compound	symmetry	case	functional	remark	result
Cs2SeI4	I4/mmm, No. 139	(001)-plane biaxial strain: +3%	HSE06	-	theoretical band gap 2.37 eV
PbUO4	Pbcm	U on Pb's site	HSE06	further charges may be stable	transition level above valence band (+4/+3) 0.50 eV; transition level below conduction band (+4/+3) 2.64 eV; transition level above valence band (+3/+2) 1.49 eV; transition level below conduction band (+3/+2) 1.65 eV; transition level above valence band (+2/-1) 1.80 eV; transition level below conduction band (+2/-1) 1.33 eV